Computed values

1. SrRhPdP2 [I-4m2]: r²SCAN perceptual lightness L* 72, colour parameter a* 1, CIE b* 6, C*ab 6
2. EuRu₂Si₂ [I4/mmm]: r²SCAN perceptual lightness L* 73, colour parameter a* -2, CIE b* 3, C*ab 4
3. LaScPt₂Ga₂ [P-3m1]: r²SCAN perceptual lightness L* 70, colour parameter a* 9, CIE b* -1, C*ab 9
4. CoAuAl₂ [P4/mmm]: r²SCAN perceptual lightness L* 77, colour parameter a* 4, CIE b* -1, C*ab 4
5. Ti₃In₂Al [P4/mmm]: r²SCAN perceptual lightness L* 76, colour parameter a* 0.00, CIE b* 3, C*ab 3
6. CoIr₂ [I4/mmm]: r²SCAN perceptual lightness L* 89, colour parameter a* 0.00, CIE b* 2, C*ab 2
7. Pd₄CuSn [C2/m]: r²SCAN perceptual lightness L* 81, colour parameter a* 1, CIE b* 6, C*ab 6
8. Rh₂In₂Ga [P4/mbm]: r²SCAN perceptual lightness L* 73, colour parameter a* 2, CIE b* 8, C*ab 8
9. ScTiNi₂H₆ [Amm2]: r²SCAN perceptual lightness L* 71, colour parameter a* -2, CIE b* -2, C*ab 3
10. Y₂PdGa₆ [Fm-3m]: r²SCAN perceptual lightness L* 82, colour parameter a* -1, CIE b* 5, C*ab 5
11. BaSrAuZn [Amm2]: r²SCAN perceptual lightness L* 80, colour parameter a* 2, CIE b* 11, C*ab 11
12. Zr₄BTe₄ [C2/m]: r²SCAN perceptual lightness L* 70, colour parameter a* 0.00, CIE b* 3, C*ab 3
13. platinum [I4/mmm]: r²SCAN perceptual lightness L* 91, colour parameter a* 1, CIE b* 4, C*ab 4
14. Y4IrSeS2 [P2/m]: r²SCAN perceptual lightness L* 60, colour parameter a* -8, CIE b* -9, C*ab 12
15. Ru₃Al₂Ge [Cmmm]: r²SCAN perceptual lightness L* 62, colour parameter a* -4, CIE b* -14, C*ab 14
16. Ba₄Mg₃Au [P4/mmm]: r²SCAN perceptual lightness L* 76, colour parameter a* -5, CIE b* 0.00, C*ab 5